DFT results

According to LDA, alpha-Ga has a conventional cell volume (8 atoms) of 149.6 Å³.

According to PET-OMat-S (machine-learned potential), Ta2Mo4RuIr (Pmmm) has a conventional cell volume (Z = 1) of 128.5 Å³.